hcp lutecium by DFT (PBE) → unit cell volume (2 atoms) 58.24 Å³
AgCoO2 (silver cobaltite) [R-3m] by DFT (PBEsol) → unit cell volume (hexagonal axes) 128.5 Å³, number of formula units Z 3
SnZnMo2Ta4 [Pmmm] by r2SCAN meta-GGA → unit cell volume 137.3 Å³, number of formula units Z 1
Cr2CaSrO8 [I-4m2] by DFT (PBEsol) → unit cell volume 345.3 Å³, number of atoms in the cell 24
MgCdSe2 [P63mc] by PET-OMat-S (machine-learned potential) → unit cell volume 227.0 Å³, number of atoms in the cell 8
Sc3InSeTe5 [R3m] by vdW-DF2 → unit cell volume (hexagonal axes, 30 atoms) 992.7 Å³, volume per atom 33.09 Å³
Ir2NiAgAl4 [Cmmm] by MACE-MPA-0 (machine-learned potential) → unit cell volume 221.7 Å³, number of formula units Z 2
Hg3MgS4 [P3m1] by r²SCAN+D4 → unit cell volume 199.4 Å³, number of formula units Z 1
Nb2TaN3 [R32] by DFT-LDA → unit cell volume (hexagonal axes) 187.0 Å³, number of atoms in the cell 18
Pb2TeS [P4/mmm] by DFT (PBEsol) → unit cell volume 118.6 Å³, number of atoms in the cell 4, volume per atom 29.66 Å³
TiSc3N4 [Pm-3m] by DFT (PBEsol) → unit cell volume 85.03 Å³, number of atoms in the cell 8
TiB4O8 [I4_1/a] by HSE06 hybrid DFT → unit cell volume (Z = 4) 635.4 Å³
Ti2SnSrO6 [I-42m] by DFT (PBE) → unit cell volume (Z = 2) 243.9 Å³, volume per atom 12.20 Å³
Ti4GaSe4S4 [F-43m] by r2SCAN meta-GGA → unit cell volume (Z = 4) 1113 Å³
YbMg4Ca [P-6m2] by DFT (PBEsol) → unit cell volume 329.3 Å³, number of formula units Z 2
LaInN2 [I-42d] by r2SCAN meta-GGA → unit cell volume (16 atoms) 296.2 Å³, volume per atom 18.51 Å³